Simulation summary

compound, symmetry, case, theory, remark, substitution energy [eV]
SrCaSn2O6, "Pmn2_1, no. 31", "Sb_{Ca}, 1 in 4", DFT-HSE06, doubtful: it includes the strain energy of another functional's geometry, 6.82
LaRhGa5, P4/mmm, "In substituting for Ga (12-fold site), 1 in 20", DFT-r2SCAN, -, 0.02
Hf2TiC3, P-3m1, "B substituting for C (site 3 of 4), 1 in 24", r²SCAN+SOC, doubtful: it includes the strain energy of another functional's geometry, 1.49
Ta3Nb2Mo2P7, "P3m1, no. 156", "Hf_{Nb} (site 2 of 2), 1 in 6", BEEF-vdW, doubtful: it includes the strain energy of another functional's geometry, -0.18
Mo9Pt2Ag, "P2/m, no. 10", "W_{Mo} (site 2 of 4), 1 in 18", PET-OMAD-S (machine-learned potential), -, 0.15
pyrite-type MgO2, -, "Co_{Mg}, 1 in 16", DFT-PBEsol, doubtful: two programs disagree under PBEsol, 4.21
Zr5Ge4, "P6_3/mcm, no. 193", "Hf_{Zr} (7-fold site), 1 in 20", DFT-HSE06, doubtful: it includes the strain energy of another functional's geometry, 0.30
SrCa3Sn4O12, "Pm, no. 6", "Al_{Sn} (site 2 of 2), 1 in 8", DFT-r2SCAN, -, -1.02
BeSe, "P-3m1, no. 164", "As_{Se}, 1 in 18", r²SCAN+D3(BJ), -, 2.73
K2LiBO3, "P1, no. 1", "N_{O} (site 3 of 3), 1 in 18", r²SCAN+rVV10, doubtful: it includes the strain energy of another functional's geometry, 5.05
In7GaSe6S2, "P3m1, no. 156", "Cd_{In} (site 2 of 7), 1 in 21", r²SCAN+D3(BJ), -, 0.97
TlCuHfS3, "Cmcm, no. 63", "Zr_{Hf}, 1 in 6", DFT-PBEsol, -, -0.09
černýite (Cu2CdSnS4), -, "Bi_{Cu}, 1 in 8", DFT-HSE06, doubtful: it includes the strain energy of another functional's geometry, 2.87
La2PtPd5, "Pbam, no. 55", "Co_{Pt}, 1 in 4", DFT-r2SCAN, doubtful: it includes the strain energy of another functional's geometry, 2.05
Sr2OI2, "Ibam, no. 72", "Te_{I}, 1 in 12", TM, doubtful: it includes the strain energy of another functional's geometry, 2.25
ordered Sc0.2In0.8N, "Cm, no. 8", "Si_{In} (site 4 of 4), 1 in 12", DFT-HSE06, -, -1.98
TiSnTaSe6, "P3m1, no. 156", "As_{Se} (site 6 of 6), 1 in 24", HSE06+D3(BJ), doubtful, 1.16
Sn2Te3, "R-3m, no. 166", "Se_{Te} (3-fold site), 1 in 21", DFT (LDA), doubtful: it includes the strain energy of another functional's geometry, -0.26
akimotoite (MgSiO3), "R-3, no. 148", "Sb_{Si}, 1 in 8", rVV10, doubtful: it includes the strain energy of another functional's geometry, 6.20
CaWO4, "C2/c, no. 15", "Nb_{W}, 1 in 4", DFT-HSE06, doubtful: it includes the strain energy of another functional's geometry, 1.08
Y2Au4ZnGa3, "C222, no. 21", "Pd_{Au} (site 2 of 3), 1 in 12", r²SCAN+rVV10, -, -0.53
Ti4SnPN2, P-6m2, "Nb substituting for Ti (site 2 of 2), 1 in 16", DFT-r2SCAN, -, 1.07
GeS2, "I-42d, no. 122", "Cu_{Ge}, 1 in 10", DFT-HSE06, doubtful: it includes the strain energy of another functional's geometry, 3.86
SrMg2Ag9, C2/m, "Zn substituting for Ag (site 1 of 3), 1 in 27", DFT-PBEsol, -, -0.35